DFT results

Q: What does r²SCAN give for NbNi3Au2 (space group Cmmm)?
A: The perceptual lightness L* is 83, the CIELAB a* is -1, the b* is -3 and the metric chroma C*_ab is 3.

Task: estimate the r²SCAN result for Ba2Ag3Sn6 (space group P-62m).
Answer: avg. Bader vol. (Ba) 28.7 Å^3, avg. Bader vol. (Ag) 25.1 Å^3 and avg. Bader vol. (Sn) 30.0 Å^3

Q: What does HSE give for Sr2HfO4 (space group Pbam, #55) (biaxial ε_∥ = -1.5%, (001) plane)?
A: The softest optical mode frequency at q = 0 (negative if unstable) is 62.47 cm-1.

Task: estimate the r²SCAN result for Y2SiO4(CO3) (space group P-1).
Answer: average linear thermal expansion coefficient at 300 K 6.8 ×10⁻⁶ K⁻¹, mean coefficient of linear thermal expansion from 300 to 1000 K 8.1 ×10⁻⁶ K⁻¹, direction-averaged linear thermal expansivity at 300 K from a full quasi-harmonic calculation 7.0 ×10⁻⁶ K⁻¹, average Gruneisen parameter at 300 K 1.16, thermal pressure slope α_V·K_T at 300 K 2.8 MPa/K and ZPE-induced relative change in equilibrium volume 0.74 % of volume

Q: What does r2SCAN+SOC give for CrFeAs (space group P-62m, #189)?
A: The magnetocrystalline anisotropy constant is -1.78 MJ/m³, the E_MAE is -0.24 meV per magnetic atom and the magnetic polarization J (spin only) is 0.31 T.

Task: estimate the r2SCAN+rVV10 result for C12H12CoN8O2 (space group P2_1/c, #14).
Answer: 3d orbital population per Co atom (occupied states) 7.3, occupied Co 3d band center relative to the valence band maximum -1.90 eV, 2p orbital population per C atom (occupied states) 2.6, occupied C 2p band center relative to the valence band maximum -5.80 eV, 2p orbital population per O atom (occupied states) 4.6 and occupied O 2p band center relative to the valence band maximum -4.86 eV

Q: What does r²SCAN give for VW4Cr3 (space group P4/mmm, #123)?
A: The perceptual lightness L* is 80, the CIELAB a* is -1, the b* is 0.00 and the metric chroma C*_ab is 1.

Q: What does r2SCAN+SOC give for CaSnS2 (space group P21/m) (remark: The undoped crystal's own electrons and holes change the coefficient by 10 μV/K or more up to 10¹⁸ per cm³ at 900 K, and the second set's often at heavier doping and lower temperature too. Those values hang on the gap, and on giving electrons and holes the same relaxation time. r2SCAN usually makes a gap too narrow. HSE06 gives these bands a gap of 0.81 eV)?
A: The intrinsic S at 300 K is 181 uV/K, the intrinsic S at 600 K is 124 uV/K and the intrinsic S at 900 K is 94 uV/K.